TaNbRu5Co (Immm) | r²SCAN | volume of the conventional unit cell 225.6 Å³ | number of atoms in the cell 16
Ba4AgAuI2 (P2/m) | r2SCAN+rVV10 | volume of the conventional unit cell (Z = 1) 331.1 Å³ | volume per atom 41.39 Å³
NaLiFe2Cl8 (I-4m2) | r2SCAN+U+rVV10 | volume of the conventional unit cell 606.2 Å³ | number of formula units Z 2 | volume per atom 25.26 Å³
AgCuCl2 (P3m1) | PET-OMAD-S (machine-learned potential) | volume of the conventional unit cell 84.94 Å³ | number of formula units Z 1
Ti2WC2Si (P6_3mc) | r²SCAN | volume of the conventional unit cell 142.3 Å³ | number of atoms in the cell 12 | volume per atom 11.86 Å³
HfZnGa2 (P4/mmm) | AM05 | volume of the conventional unit cell (4 atoms) 63.52 Å³ | volume per atom 15.88 Å³
Ir3Pd5 (Cmmm) | GGA-PBEsol | volume of the conventional unit cell 228.8 Å³ | number of atoms in the cell 16
ZnSnN2 (P-6m2) | PBE+D3(BJ) | volume of the conventional unit cell 59.53 Å³ | number of atoms in the cell 4 | volume per atom 14.88 Å³
L12 PuAl3 | DFT-LDA | volume of the conventional unit cell 72.46 Å³ | number of formula units Z 1
Zn2In2S2Se3 (P-3m1) | HSE06+D3(BJ) | volume of the conventional unit cell 202.1 Å³ | number of formula units Z 1
Ba4Sr4Zn4TaW3O24 (P-43m) | r²SCAN | volume of the conventional unit cell (Z = 1) 520.8 Å³ | volume per atom 13.02 Å³
Zr2InN (P63/mmc) | GGA-PBEsol | volume of the conventional unit cell 136.4 Å³ | number of formula units Z 2 | volume per atom 17.06 Å³